Computed values

Task: estimate the r2SCAN with HSE06 band edges result for a nitrogen atom occupying a sulfur lattice site in CdCu2SiSeS3 (Cm) (Wyckoff position 2a (0.89, 0, 0.74)) (remark: further charges may be stable).
Answer: number of unpaired spins in charge state 0 1 and number of unpaired spins in charge state -1 0.00

Task: estimate the r2SCAN with HSE06 band edges result for a bromine atom occupying a sulfur lattice site in RuPS (P21/c).
Answer: number of unpaired spins in charge state +1 0.00, number of unpaired spins in charge state 0 1 and number of unpaired spins in charge state -1 0.00

Q: What does r2SCAN with HSE06 band edges give for O vacancy in Ca2Ta2O7 (C2/m) (site 4i at 0.43 0 0.71)?
A: The number of unpaired spins in charge state +2 is 0.00, the number of unpaired spins in charge state +1 is 1, the number of unpaired spins in charge state 0 is 0.00, the number of unpaired spins in charge state -1 is 1 and the number of unpaired spins in charge state -2 is 0.00.

Task: estimate the r2SCAN+rVV10 with HSE06 band edges result for a barium-site vacancy in GaYBa2Te5 (Cmc21) (Wyckoff position 4a (0, 0.13, 0.36)) (remark: further charges may be stable).
Answer: number of unpaired spins in charge state +2 0.00, number of unpaired spins in charge state 0 0.00, number of unpaired spins in charge state -1 1 and number of unpaired spins in charge state -2 0.00

Task: estimate the r2SCAN with HSE06 band edges result for La on Ba's site in BaLa2O4 (Fd-3m) (remark: further charges may be stable).
Answer: number of unpaired spins in charge state +1 0.00 and number of unpaired spins in charge state 0 1

Q: What does r2SCAN with HSE06 band edges give for an aluminum atom occupying a tin lattice site in SnSrS3 (Pnma)?
A: The number of unpaired spins in charge state +1 is 0.00, the number of unpaired spins in charge state 0 is 1 and the number of unpaired spins in charge state -1 is 0.00.

Q: What does r2SCAN with HSE06 band edges give for Cl on O's site in CaGe4O9 (C2) (site 4c at 0.22 0.67 0.4)?
A: The number of unpaired spins in charge state +1 is 0.00, the number of unpaired spins in charge state 0 is 1 and the number of unpaired spins in charge state -1 is 0.00.